Task: estimate the r2SCAN+rVV10 result for PuLaK2Se4 (P2/m).
Answer: Nv at 300 K 1.7e+20 per cm³, energy offset ΔE to the next same-spin valence band 0.01 eV and separation of the valence-band edges of the two spin channels 1.15 eV

Task: estimate the DFT (r2SCAN) result for RuTe2O6 (P21/c) (for T = 300 K).
Answer: median vg (heat carriers, highest-κ direction) 1.8 km/s and median τph (heat carriers, highest-κ direction) 16 ps

Task: estimate the r2SCAN + SOC result for mobile holes (h⁺) in TeOF2 (P21).
Answer: Seebeck coefficient at 600 K and a carrier concentration of 1e+18 cm⁻³ 729 μV K⁻¹, Seebeck coefficient at 600 K and a carrier concentration of 1e+19 cm⁻³ 531 μV K⁻¹, Seebeck coefficient at 600 K and a carrier concentration of 1e+20 cm⁻³ 334 μV K⁻¹ and Seebeck coefficient at 600 K and a carrier concentration of 1e+21 cm⁻³ 149 μV K⁻¹

Task: estimate the r2SCAN+U result for RhNiSr2O6 (I4/m).
Answer: electron effective mass 5.30 m_0

Task: estimate the DFT (r2SCAN) result for the (100) facet of scandium orthoaluminate (ScAlO3) (C2/m).
Answer: surface energy σ 0.69 J m⁻²

Task: estimate the r2SCAN+rVV10 result for glassy ZrO2–TiO2–HfO2–Al2O3 (35.5 mol% ZrO2, 32.3 mol% TiO2, 24.7 mol% HfO2, 7.5 mol% Al2O3) (remark: a learned potential made the glass; this method failed its lab check; its conductivities tend to be low).
Answer: thermal conductivity at 600 K from Allen-Feldman theory 1.17 W m-1 K-1

Q: What does r2SCAN+U give for TlCrS2O8 (C2/m) (remark: the magnetic order is undecided)?
A: The magnetisation μ0M is 0.21 T.

Q: What does hybrid DFT (HSE06) give for the cadmium germanium arsenide (100) (I-42d)/indium phosphide (100) (F-43m) heterointerface, fit 2 (remark: not checked against measurements)?
A: The VBO (CdGeAs2 − InP) is 0.48 eV and the CBO (CdGeAs2 − InP) is -0.45 eV.

Task: estimate the DFT (r2SCAN) result for AlInCa2O5 (Cmc21).
Answer: electron effective mass me* along the a direction 0.35 m_0, effective electron mass in the b direction 0.41 m_0 and electron effective mass along the c axis 0.42 m_0

Q: What does DFT (r2SCAN) give for anti-CdI2-type ditantalum carbide?
A: The ε2^inter(3 eV) is 16 and the ε2^inter(5 eV) is 12.

Task: estimate the Boltzmann equation in PET-MAD, on a structure that the potential relaxed and DFT didn't result for ZnAlAsS (R3m) (temperature: 300).
Answer: proportion of lattice thermal conductivity due to interband phonon tunnelling at 300 K (Boltzmann transport, machine-learned interatomic potential) 0.54 %, Γ_4ph/Γ_total of heat-carrying modes (300 K, BTE, ML potential) 11.3 %, MFP below which phonons contribute 50% of κ_lat at 300 K (ML potential, BTE) 151.0 nm, BTE-calculated a-axis lattice thermal conductivity κL at T = 300 K using a machine learning potential (MLP) 18.39 W m-1 K-1, κL along b at 300 K (BTE, MLIP) 18.39 W m-1 K-1 and κL along c at 300 K (MLIP-BTE) 19.08 W m-1 K-1

Task: estimate the r2SCAN+rVV10 result for CsCu2SnCl8 (P-1).
Answer: unsigned on-site spin magnetic moment (Cu, w/ SOC) 0.33 μB

Q: What does DFT (r2SCAN) give for Cd3Rh2Gd3 (P-62m)?
A: The plasma frequency is 3.38 eV, the rms band velocity at the Fermi level is 4.38 ×10⁵ m/s, the ρλ is 21.5 ×10⁻¹⁶ Ω m², the minimum unscreened plasma frequency is 3.17 eV, the maximum plasma frequency is 3.77 eV and the ρλ along the most favorable axis is 16.2 ×10⁻¹⁶ Ω m².

Q: What does r2SCAN+rVV10 with HSE06 band edges give for a film of Cu6Sn5(001) (C2/c) on indium arsenide (110) (F-43m) (remark: this method failed a lab check: a barrier's change between two metals on one substrate)?
A: The Ec − EF at the interface is -0.20 eV and the EF − Ev at the interface is 0.49 eV.

Q: What does r2SCAN+rVV10 give for C13H14O3 (P-1)?
A: The compression modulus is 12 GPa.

Task: estimate the DFT (r2SCAN) result for Ti3Zn2O8 (R-3m).
Answer: formation energy from the elements -2.73 eV per atom

Q: What does DFT (r2SCAN) give for Pt on Si's site next to interstitial Na in diamond cubic Si (Fd-3m)?
A: The charge-state transition level (+2/+1) referenced to the VBM is -0.05 eV, the charge-state transition level (+1/0) referenced to the VBM is 0.36 eV and the acceptor ionization energy (0/-1) is 0.67 eV.

Q: What does DFT (r2SCAN) give for Mg3Zn2Ga (Cmmm)?
A: The formation energy from the elements is -0.08 eV per atom.

Task: estimate the r2SCAN+rVV10 result for CuLa2CsSeS3 (Cmcm).
Answer: volume per atom 27.6 A^3/atom

Q: What does DFT (r2SCAN) give for theta-copper dialuminide (I4/mcm) (for T = 600 K)?
A: The frequency ω at which the normalized cumulative κL reaches 50% is 72 cm^-1 and the frequency ω at which the normalized cumulative κL reaches 90% is 196 cm^-1.

Q: What does the study of a defect (r2SCAN+rVV10, against HSE06's band edges) give for the H_i defect in Ho2CF2 (P-3m1)?
A: The formation energy of the defect with the Fermi level at mid-gap, under growth conditions that favour it is 0.33 eV.

Q: What does r2SCAN with the coupling to phonons give for TcZr8 (C2/m) (spin-orbit: if heavy)?
A: The electronic heat capacity coefficient calculated with r2SCAN, after any correction for spin-orbit interaction is 31.22 mJ/(mol K²).

Q: What does DFT (r2SCAN) give for Sc3CSb (Pm-3m)?
A: The principal component of the electric field gradient at the scandium site is -12.0 ×10²¹ V/m², the Sc quadrupolar asymmetry parameter ηQ is 0.00, the magnitude of the Sc quadrupole coupling constant is 63.7 MHz, the highest Sc NQR frequency is 13.7 MHz, the principal component of the electric field gradient at the carbon site is 0.00 ×10²¹ V/m² and the principal component of the electric field gradient at the antimony site is 0.00 ×10²¹ V/m².

Task: estimate the DFT (r2SCAN) result for AlZnPd2La (I-4m2).
Answer: shear modulus G 15.3 GPa, elastic modulus 43.6 GPa, transverse contraction ratio 0.43, density ρ 7.51 g/cm3, K 98.5 GPa and AU 3.5

Q: What does r2SCAN+rVV10 give for CuC5NH5Cl3 (P-1)?
A: The shear modulus G is 9.3 GPa, the elastic modulus is 24.7 GPa, the transverse contraction ratio is 0.33, the density ρ is 2.30 g/cm3, the K is 20.5 GPa and the AU is 6.5.

Q: What does DFT (r2SCAN) give for CaCu2Al3 (P6/mmm)?
A: The Bader partial charge averaged over Ca sites is 1.36 e, the Bader partial charge averaged over Cu sites is -1.61 e and the Bader partial charge averaged over Al sites is 0.62 e.

Q: What does DFT (r2SCAN) give for AlPtTa2 (Immm)?
A: The principal component of the electric field gradient at the tantalum site is -8.70 ×10²¹ V/m², the magnitude of the Ta quadrupole coupling constant is 667 MHz, the highest Ta NQR frequency is 143 MHz, the principal component of the electric field gradient at the aluminum site is -1.97 ×10²¹ V/m² and the Al quadrupolar asymmetry parameter ηQ is 0.16.

Task: estimate the DFT (r2SCAN) result for VCu2I5 (Cm) (remark: the magnetic order is undecided).
Answer: maximum on-site magnetic moment 2.39 μB, magnetisation μ0M 0.10 T, abs((N_↑ − N_↓)/(N_↑ + N_↓)) at EF 61 % and energy advantage of parallel spin alignment over the best alternative arrangement 8 meV per magnetic atom

Task: estimate the DFT (r2SCAN) result for Al2Sr3P4 (C2/c).
Answer: Pugh ratio (K/G) 1.68, speed of sound (longitudinal) 5.53 km/s, shear sound velocity 3.19 km/s, average speed of sound 3.54 km/s, Debye temperature (ΘD) 361 K and lower limit of lattice thermal conductivity 0.78 W m-1 K-1

Q: What does DFT (r2SCAN) give for Sc5MoN6 (C2/m)?
A: The maximum on-site magnetic moment is 1.16 μB, the magnetisation μ0M is 0.00 T, the abs((N_↑ − N_↓)/(N_↑ + N_↓)) at EF is 0.00 % and the energy advantage of parallel spin alignment over the best alternative arrangement is -69 meV per magnetic atom.

Q: What does hybrid DFT (HSE06) give for Ir2RuTe6 (C2/m)?
A: The calculated E_gap is 0.00 eV.

Task: estimate the DFT (r2SCAN) result for AuGeP (C2).
Answer: maximum polar-mode LO frequency ωLO 431 cm^-1